{"compound": "CeGa intermetallic", "space_group": "R-3m", "method": "PET-OMat-S (machine-learned potential)", "conventional cell volume (hexagonal axes, 6 atoms) [Å³]": 135.3}
{"compound": "RbVI3 (rubidium vanadium iodide)", "space_group": "P6_3/mmc", "method": "r2SCAN+rVV10", "conventional cell volume [Å³]": 369.2, "number of atoms in the cell": 10}
{"compound": "Ba4As2ClBr", "space_group": "P2/m", "method": "SevenNet-l3i5 (machine-learned potential)", "unit-cell volume (8 atoms) [Å³]": 303.5}
{"compound": "IrCuS4 (iridium copper sulfide)", "space_group": "Cmmm", "method": "SevenNet-l3i5 (machine-learned potential)", "conventional cell volume (12 atoms) [Å³]": 212.5}
{"compound": "NaO3 (sodium oxide)", "space_group": "Pmmn", "method": "r2SCAN+rVV10", "conventional cell volume (Z = 2) [Å³]": 104.3}
{"compound": "MoTlOF2", "space_group": "P4/mmm", "method": "r2SCAN meta-GGA", "unit cell volume [Å³]": 73.24, "number of atoms in the cell": 5}
{"compound": "rhombohedral BaTiO3", "method": "PBE+U", "volume of the unit cell (hexagonal axes) [Å³]": 201.4, "number of atoms in the cell": 15}
{"compound": "NaCl-type SrS", "method": "DFT (PBE)", "volume of the unit cell (8 atoms) [Å³]": 223.1, "volume per atom [Å³]": 27.89}
{"compound": "Tl2AgAl3Si3O12", "space_group": "P63", "method": "r2SCAN meta-GGA", "volume of the conventional unit cell (Z = 2) [Å³]": 627.5, "volume per atom [Å³]": 14.94}
{"compound": "CoPdSi", "space_group": "P4/nmm", "method": "PET-OMat-S (machine-learned potential)", "unit cell volume (6 atoms) [Å³]": 77.30, "volume per atom [Å³]": 12.88}
{"compound": "In2GaAlSb4 (indium gallium aluminum antimonide)", "space_group": "Pmm2", "method": "DFT-LDA", "unit-cell volume [Å³]": 247.0, "number of atoms in the cell": 8}
{"compound": "B2 ScRu", "method": "MACE-MPA-0 (machine-learned potential)", "unit cell volume (Z = 1) [Å³]": 33.29}
{"compound": "NbW5Mo intermetallic", "space_group": "Fmm2", "method": "DFT (PBEsol)", "cell volume (28 atoms) [Å³]": 443.9}
{"compound": "In3AsSb2", "space_group": "P3m1", "method": "DFT (PBE)", "volume of the unit cell (12 atoms) [Å³]": 410.3, "volume per atom [Å³]": 34.19}
{"compound": "VAs", "space_group": "Cmcm", "method": "r2SCAN meta-GGA", "volume of the unit cell (Z = 4) [Å³]": 130.9}
{"compound": "ZrNbCN", "space_group": "P3m1", "method": "DFT (PBE)", "volume of the unit cell (Z = 1) [Å³]": 46.97}
{"compound": "Ho2FeAl3 intermetallic", "space_group": "R-3m", "method": "r2SCAN+rVV10", "unit cell volume (hexagonal axes) [Å³]": 338.8, "number of atoms in the cell": 18}
{"compound": "Al4SnSb2Te", "space_group": "P-42m", "method": "r2SCAN meta-GGA", "cell volume (Z = 1) [Å³]": 239.5}
{"compound": "BaO (barium oxide)", "space_group": "Cmcm", "method": "r2SCANh", "unit cell volume (Z = 4) [Å³]": 176.0, "volume per atom [Å³]": 22.00}
{"compound": "MgAu5 intermetallic", "space_group": "P-62m", "method": "HSEsol", "volume of the conventional unit cell (6 atoms) [Å³]": 101.8}
{"compound": "Nb2CrMn intermetallic", "space_group": "Fm-3m", "method": "r2SCAN meta-GGA", "unit cell volume (16 atoms) [Å³]": 232.5, "volume per atom [Å³]": 14.53}
{"compound": "ScTiN (scandium titanium nitride)", "space_group": "Pnma", "method": "r2SCAN+D3(BJ)", "unit cell volume (12 atoms) [Å³]": 168.2}
{"compound": "Er2NiGe (erbium nickel germanide)", "space_group": "Amm2", "method": "r2SCAN meta-GGA", "unit-cell volume (Z = 2) [Å³]": 165.7, "volume per atom [Å³]": 20.71}
{"compound": "SbSeCl", "space_group": "P3m1", "method": "r2SCAN+D4", "volume of the unit cell [Å³]": 85.05, "number of formula units Z": 1}
{"compound": "HfNb2Au intermetallic", "space_group": "P4/mmm", "method": "DFT-LDA", "unit cell volume [Å³]": 70.93, "number of formula units Z": 1, "volume per atom [Å³]": 17.73}
{"compound": "Cu3Ga intermetallic", "space_group": "Fm-3m", "method": "HSE06 hybrid DFT", "cell volume V [Å³]": 202.1, "number of formula units Z": 4}
{"compound": "Cs2MgSn3Se8 (cesium magnesium tin selenide)", "space_group": "P2_12_12_1", "method": "HSE06+D3", "cell volume [Å³]": 1768, "number of formula units Z": 4, "volume per atom [Å³]": 31.57}
{"compound": "SnZr3STe7", "space_group": "P3m1", "method": "r2SCAN+rVV10", "volume of the conventional unit cell [Å³]": 365.7, "number of atoms in the cell": 12}
{"compound": "RbCuO (rubidium copper oxide)", "space_group": "Cmcm", "method": "r2SCAN meta-GGA", "cell volume V [Å³]": 281.9, "number of formula units Z": 4}
{"compound": "MnFe4Co intermetallic", "space_group": "P3m1", "method": "r2SCAN meta-GGA", "unit cell volume (6 atoms) [Å³]": 59.74}
{"compound": "LiBi(IO3)4", "space_group": "Cc", "method": "r2SCAN+rVV10", "unit-cell volume (144 atoms) [Å³]": 2131}
{"compound": "Sn2O3F2", "space_group": "C2/m", "method": "r2SCAN meta-GGA", "unit-cell volume (28 atoms) [Å³]": 378.6, "volume per atom [Å³]": 13.52}